formula & symmetry & system & functional & remark & result \\
\hline
Mo1 Pt2 Si3 & Pmc2$_1$, orthorhombic & - & r2SCAN+SOC & - & density of electronic states g(E) within roughly 0.4 eV on either side of the Fermi level 0.200 states/eV per atom \\
Al1 Co2 Mo1 & Fm$\bar{3}$m, cubic & ↑↓↑↓ spin order & DFT (LDA) & doubtful & density of electronic states g(E) within roughly 0.4 eV on either side of the Fermi level 1.272 states/eV per atom; ΔE with respect to the parallel-spin start 25.19 meV per Co atom \\